Formula & Symmetry & Case & Method & Remark & Result \\
\hline
Fe$_{13}$Si$_{2}$ & C2/m & - & r2SCAN & - & mass per unit volume 7.53 g/cm^3 \\
MgPd$_{5}$Cu$_{4}$ & P4/mmm & - & r2SCAN & - & average interband ε₂ between 800 and 2500 nm 26 \\
Tl2Cr3S6 & C2/m & - & r2SCAN & - & saturation magnetisation μ_0M_s 0.41 T; DOS spin polarization at E$_{F}$ 45 % \\
Li3NdSb2 & P-3m1 & - & r2SCAN & - & real permittivity ε′ at 633 nm 9.5; imaginary permittivity ε″ at 633 nm 14 \\
Sr$_{0.5}$Pb$_{0.5}$ZrO$_{3}$/PbHfO$_{3}$ heterojunction, coherently strained to (001)-oriented Ba$_{0.5}$Ca$_{0.5}$SnO$_{3}$ & - & - & a dielectric-dependent hybrid + spin-orbit coupling & - & valence band offset ΔE$_{v}$ (positive if lower in PbHfO$_{3}$) 0.066 eV; calculated band gap E$_{g}$ of Sr$_{0.5}$Pb$_{0.5}$ZrO$_{3}$ 4.145 eV; calculated band gap E$_{g}$ of PbHfO$_{3}$ 3.445 eV \\
Ca$_{3}$Ga$_{4}$O$_{9}$ & Cmm2 & - & r2SCAN & - & phonon cutoff frequency 791 1/cm; zone-center wavenumber ν$_{LO}$ of the highest longitudinal mode 791 1/cm; average phonon frequency 351 1/cm; equivalent Debye temperature for the first phonon frequency moment 674 K; width of the widest forbidden frequency range between phonon bands 26 1/cm; E$_{ZPE}$ 65.3 meV per atom \\
cubic LaPt$_{2}$(100)/tetragonal AlInAs$_{2}$(100) [zincblende (110)] & - & - & r²SCAN+rVV10 & this method failed a lab check: work of separation & ideal work of separation 1.87 J m⁻² \\
LiCu2AsS4 & I-42m & - & r2SCAN & - & lowest q = 0 optical phonon frequency ν$_{opt}$ (minus sign if imaginary) 81.35 1/cm \\
Ca2PtZn5 & Cmcm & - & r2SCAN & - & ρλ along the worst axis 19.4 ×10⁻¹⁶ Ω m² \\
Pt$_{3}$CuZn$_{2}$ & P4/mmm & - & r2SCAN & - & electronic density of states N(E$_{F}$) with SO coupling 0.29 per eV per atom; cohesive energy including spin-orbit coupling 4.17 eV/atom \\
NiZr$_{6}$Cl$_{15}$ & Im$\bar{3}$m & - & r2SCAN & - & N_3d(E$_{F}$) of Ni in states/(eV·Ni atom) 1.44; N_4d(E$_{F}$) of Zr in states/(eV·Zr atom) 1.13; N_3p(E$_{F}$) of Cl in states/(eV·Cl atom) 0.055 \\
Mg$_{2}$Ir$_{3}$Sb & - & (10$\bar{1}$0) surface slab, about 8 Å thick (on the ordered crystal's own axes), with Zn for the outermost Mg & PBEsol & - & avg. NN distance r$_{NN}$ 2.566 Å; vertical distance between the top and bottom atoms 6.162 Å; shortest interatomic distance between a substituted site and the remainder of the film 2.571 Å \\
Sr2Mn2OTe2F2 & I4/mmm & - & EV93 & - & largest atomic spin magnetic moment 4.233 μ_B \\
La3SnN2 & Pmmn & - & r²SCAN+rVV10 & - & reflectivity at 450 nm 37 %; reflectivity at 550 nm 37 %; reflectivity at 633 nm 38 %; reflectivity at 650 nm 37 % \\
TlBe$_{2}$PuF$_{8}$ & R$\bar{3}$ & - & r2SCAN & - & hull distance 74 meV per atom; cohesive energy per atom 5.08 eV/atom; mass per unit volume 5.71 g/cm^3; ΔH$_{f}$ (incl. SOC) -3.377 eV/atom \\
Ti$_{6}$Ga$_{2}$O & Fm$\bar{3}$m & (100) slab, outermost layer Ti$_{4}$O, subsurface Ti$_{2}$Ga$_{2}$ and, on the other side, outermost layer Ti$_{2}$Ga$_{2}$, subsurface Ti$_{4}$O & r2SCAN & - & mean specific surface energy 1.94 J m⁻²; mean direction-averaged surface stress (tensile positive) 2.8 N/m \\
La$_{8}$Sc$_{7}$VO$_{24}$ & P$\bar{1}$ & - & HSE06 & - & calculated electronic band gap 3.15 eV \\
MoWO3 & R3c & - & vdW-DF2 & doubtful: it includes the strain energy of another functional's geometry & energy relative to the composition-weighted average of Mo$_{2}$O$_{3}$ and W$_{2}$O$_{3}$ in their R$\bar{3}$c forms -12.81 meV per atom \\
CaPd$_{3}$In$_{6}$ & P2$_{1}$/m & - & r2SCAN & - & number of 4d electrons per palladium atom in filled states 9.4; normalized first moment of the occupied Pd 4d projected density of states about E$_{F}$ -3.35 eV; number of 5s electrons per indium atom in filled states 1.2; normalized first moment of the occupied In 5s projected density of states about E$_{F}$ -5.63 eV; number of 5p electrons per indium atom in filled states 2.0; normalized first moment of the occupied In 5p projected density of states about E$_{F}$ -3.15 eV \\
CeAsS & Pnma & - & r2SCAN & - & N(E$_{F}$) 0.21 per eV per atom \\
Sc$_{2}$Mg$_{2}$Ag$_{2}$AuIn & P$\bar{4}$m2 & - & r2SCAN & - & calculated band gap with SOC 0.00 eV \\
Y$_{2}$Mn$_{2}$Ni$_{15}$ & R$\bar{3}$m & - & r2SCAN & - & atomic volume 12.6 Å^3/atom \\
Hf$_{5}$Te$_{4}$ & I4/m & isolated Si solute atom & r2SCAN & it replaces Te; with a chemical potential of -1.36 eV for the replaced atom & ΔH$_{sol}$ (elemental solute reference) -0.38 eV \\
Na$_{4}$NpO$_{4}$(OH)$_{3}$·2H$_{2}$O & P$\bar{1}$ & - & r2SCAN & - & elastic stiffness C24 -1.0 GPa; elastic stiffness C25 -0.3 GPa; elastic stiffness C26 -0.6 GPa; elastic stiffness C34 -4.7 GPa; elastic stiffness C35 -2.1 GPa; elastic stiffness C36 1.7 GPa \\
lutetium oxyorthosilicate (Lu$_{2}$SiO$_{5}$) & P2$_{1}$/c & native lutetium interstitial (Lu$_\text{i}$) & r²SCAN with HSE06 band edges & - & transition level ε(3+/2+) measured from the VBM 4.07 eV; transition level ε(3+/2+) measured down from the CBM 2.28 eV; transition level ε(2+/+) measured from the VBM 5.11 eV; transition level ε(2+/+) measured down from the CBM 1.24 eV; transition level ε(+/0) measured from the VBM 5.57 eV; transition level ε(+/0) measured down from the CBM 0.78 eV \\
C$_{12}$H$_{23}$Al$_{2}$NO & P$\bar{1}$ & - & r²SCAN+rVV10 & - & magnitude of the O quadrupole coupling constant 12.0 MHz; highest zero-field quadrupole resonance frequency of the O nuclei 3.33 MHz \\
Y$_{3}$SeO$_{7}$ & C222$_{1}$ & - & r2SCAN & - & real permittivity ε′ at 633 nm 4.8; imaginary permittivity ε″ at 633 nm 0.14 \\
YSc$_{3}$C$_{2}$S$_{2}$ & P3m1 & arsenic replacing sulfur (AsS) (next to 3 Sc and 3 Y), 25% As & r2SCAN & - & lattice constant a 3.503 Å; lattice constant c 12.46 Å; doped-site bond distance d$_{avg}$, averaged over the 6 nearest neighbours 2.919 Å; volume change per atom 1.534 % \\
CsPo & Fm$\bar{3}$m & - & r²SCAN+SOC & doubtful: it includes the strain energy of another functional's geometry & formation enthalpy -0.58 eV/atom \\
C$_{2}$N$_{2}$Te$_{3}$ & Pnma & - & r²SCAN+rVV10 & doubtful & harmonic mean of the directional hole effective masses 0.805 m_e \\
AgTe$_{2}$ & P$\bar{3}$m1 & - & r²SCAN, from the Fermi surface & - & direction-averaged plasma frequency 6.88 eV \\
ScCo$_{2}$Sn & P4/mmm & P4/mmm order with 33% unlike pairs & PBEsol+DMFT & - & largest long-lived d-shell local moment in the paramagnetic state 0.290 μ_B; maximum instantaneous local moment of a d shell 1.399 μ_B; quasiparticle mass enhancement 1.543 \\